Sc4Au3In (No. 166) (4.5 GPa) was studied in r²SCAN, where its N(E) within ~0.2 eV of EF equals 0.650 states/eV per atom.